Calculated properties

La₃Cu₂Sn₄ in C2/m, #12 / r2SCAN meta-GGA / distance to the convex hull 0.0 meV/atom / cohesion energy 4.34 eV per atom / DOS at the Fermi level 0.47 per eV per atom / unrenormalized Sommerfeld coefficient γ_0 9.99 mJ/(mol K²) / volumetric mass density 7.03 g cm⁻³ / ΔH_f (incl. SOC) -0.717 eV per atom
La3Pt8Ga3 in C2/m / r2SCAN meta-GGA / distance to the convex hull 0.0 meV/atom / cohesion energy 5.76 eV per atom / DOS at the Fermi level 0.32 per eV per atom / unrenormalized Sommerfeld coefficient γ_0 10.5 mJ/(mol K²) / volumetric mass density 13.26 g cm⁻³ / ΔH_f (incl. SOC) -1.027 eV per atom
Ca₂CuF₈ in C2/m, #12, under biaxial strain of +2% in the (010) plane / PBEsol+DMFT / electronic specific heat coefficient C_el/T 45.71 mJ/(mol K²)
Ag₄Au₃In in C2/m, #12 / r2SCAN meta-GGA / distance to the convex hull 54 meV/atom / cohesion energy 3.08 eV per atom / DOS at the Fermi level 0.27 per eV per atom / unrenormalized Sommerfeld coefficient γ_0 5.04 mJ/(mol K²) / volumetric mass density 13.16 g cm⁻³ / ΔH_f (incl. SOC) -0.064 eV per atom
Pa₂Co₄GaP₃ in P4̄m2, #115 / r2SCAN meta-GGA / distance to the convex hull 0.0 meV/atom / cohesion energy 5.34 eV per atom / DOS at the Fermi level 0.37 per eV per atom / unrenormalized Sommerfeld coefficient γ_0 8.7 mJ/(mol K²) / volumetric mass density 10.11 g cm⁻³ / ΔH_f (incl. SOC) -0.889 eV per atom
(101̄0)-oriented Sr₂Ni₃ surface in P3̄m1, #164, 10.5 Å thick film / PBEsol+DMFT / electronic specific heat coefficient C_el/T 30.785 mJ/(mol K²)
ordered In₀.₈₇₅Al₀.₁₂₅As in F4̄3m, #216 / r2SCAN+rVV10 / 300 K volume 27.52 A^3/atom / ρ(300 K) 5.39 g cm⁻³ / B_static 62 GPa / incompressibility at 0 K 61 GPa / incompressibility at 300 K 61 GPa / heat capacity C_p at 300 K 47.2 J/(mol K)
ordered V₃Mo₀.₅W₁.₅ in Amm2, #38, lattice parameters set to Nb₆MoW₃ values / PBEsol+DMFT / electronic specific heat coefficient C_el/T 21.865 mJ/(mol K²)
LaRhGa₂ in Cmmm, #65 / r2SCAN meta-GGA / distance to the convex hull 41 meV/atom / cohesion energy 4.59 eV per atom / DOS at the Fermi level 0.68 per eV per atom / unrenormalized Sommerfeld coefficient γ_0 6.40 mJ/(mol K²) / volumetric mass density 7.60 g cm⁻³
ZrTaIr₂ in Pmma, #51 / r2SCAN meta-GGA / distance to the convex hull 84 meV/atom / cohesion energy 7.72 eV per atom / DOS at the Fermi level 0.61 per eV per atom / unrenormalized Sommerfeld coefficient γ_0 5.80 mJ/(mol K²) / volumetric mass density 16.05 g cm⁻³ / ΔH_f (incl. SOC) -0.744 eV per atom
IrAgIn₄ in I4/mcm, #140 / r2SCAN meta-GGA / distance to the convex hull 52 meV/atom / cohesion energy 3.41 eV per atom / DOS at the Fermi level 0.49 per eV per atom / unrenormalized Sommerfeld coefficient γ_0 6.90 mJ/(mol K²) / volumetric mass density 9.91 g cm⁻³ / ΔH_f (incl. SOC) -0.145 eV per atom
YRhZn₂ in Cmcm, #63 / r2SCAN meta-GGA / distance to the convex hull 46 meV/atom / cohesion energy 3.72 eV per atom / DOS at the Fermi level 0.53 per eV per atom / unrenormalized Sommerfeld coefficient γ_0 5.00 mJ/(mol K²) / volumetric mass density 7.53 g cm⁻³
ordered Mo₁.₅W₁.₅Si in R32, #155 / PBEsol+DMFT / electronic specific heat coefficient C_el/T 4.472 mJ/(mol K²)
ordered In₀.₅Ga₀.₂₅Al₀.₂₅P in P4̄m2, #115 / DFT (PBEsol) / softest optical mode frequency at q = 0 (negative if unstable) 61.88 1/cm / linear CTE α_avg (300 K) 4.301 10⁻⁶/K / thermodynamic Grüneisen parameter γ_th at 300 K 0.606 / constant-pressure heat capacity (Cp) at 300 K 44.06 J/(mol K) / S at 298.15 K 56.10 J/(mol K)
BaPd₂As₂ in I4/mmm, #139 / r2SCAN meta-GGA / vibrational entropy S_vib at T = 50 K 28.0 J/(mol K) / vibrational entropy S_vib at T = 100 K 81.5 J/(mol K) / vibrational entropy S_vib at T = 200 K 156.0 J/(mol K) / vibrational entropy S_vib at T = 298 K 203.5 J/(mol K) / vibrational entropy S_vib at T = 600 K 289.5 J/(mol K) / vibrational entropy S_vib at T = 1000 K 352.5 J/(mol K)
Ba₂Nb₃O₉ in P3̄m1, #164 / r2SCAN, harmonic / ω_upper/ω_lower of the lowest phonon gap (r2SCAN, 1 if none) 1 / r2SCAN ZPE 59.6 meV/atom / r²SCAN-calculated S_vib at 298 K 288 J/(mol K)
La5CuPb3 in P63/mcm / r2SCAN meta-GGA / distance to the convex hull 38 meV/atom / cohesion energy 4.21 eV per atom / DOS at the Fermi level 0.67 per eV per atom / unrenormalized Sommerfeld coefficient γ_0 14.22 mJ/(mol K²) / volumetric mass density 7.89 g cm⁻³ / ΔH_f (incl. SOC) -0.677 eV per atom
Ta2VSiC4 in P3m1, on the lattice of Ta2NbSiC4 / PBEsol+DMFT / electronic specific heat coefficient C_el/T 13.072 mJ/(mol K²)
La₇Zn₃ in C2/m, #12 / r2SCAN meta-GGA / distance to the convex hull 29 meV/atom / cohesion energy 3.38 eV per atom / DOS at the Fermi level 0.97 per eV per atom / unrenormalized Sommerfeld coefficient γ_0 22.9 mJ/(mol K²) / volumetric mass density 6.39 g cm⁻³
CaPtCuSi₂ in I4̄m2, #119 / r2SCAN meta-GGA / distance to the convex hull 13 meV/atom / cohesion energy 4.91 eV per atom / DOS at the Fermi level 0.42 per eV per atom / unrenormalized Sommerfeld coefficient γ_0 4.95 mJ/(mol K²) / volumetric mass density 7.04 g cm⁻³ / ΔH_f (incl. SOC) -0.707 eV per atom
Ru2Si3 in P63/mmc / PBEsol+DMFT / electronic specific heat coefficient C_el/T 6.320 mJ/(mol K²)
AgNiTe₂ in R3̄m, #166 / r2SCAN meta-GGA / distance to the convex hull 88 meV/atom / cohesion energy 3.10 eV per atom / DOS at the Fermi level 0.51 per eV per atom / unrenormalized Sommerfeld coefficient γ_0 4.84 mJ/(mol K²) / volumetric mass density 8.03 g cm⁻³ / ΔH_f (incl. SOC) -0.085 eV per atom
2H-SiC, wurtzite-type initial configuration / r2SCAN meta-GGA / softest optical mode frequency at q = 0 (negative if unstable) 271.3 1/cm / linear CTE α_avg (300 K) 2.284 10⁻⁶/K / linear thermal expansion coefficient perpendicular to the c axis at 300 K 2.232 10⁻⁶/K / c-axis coefficient of thermal expansion (CTE) at 300 K 2.388 10⁻⁶/K / thermodynamic Grüneisen parameter γ_th at 300 K 0.729 / constant-pressure heat capacity (Cp) at 300 K 26.68 J/(mol K) [observed: SiC (hexagonal, P63mc): linear thermal expansion coefficient 4.5 10⁻⁶/K (in the basal plane, average over temperature); SiC (phase not stated): linear thermal expansion coefficient 4.8 10⁻⁶/K (ceramic, sintered), Grüneisen parameter 0.76 (high-temperature value, thermal expansion), heat capacity 26.6 J/(mol K) (ceramic, 298 K, direct-sintered, density 3.15 g/cm3); SiC (α, hexagonal, P63mc): linear thermal expansion coefficient 4.8 10⁻⁶/K (single crystal, along c, 293 to 1073 K)]
ZrFeCo in Imma / PBEsol+DMFT / electronic specific heat coefficient C_el/T 23.718 mJ/(mol K²)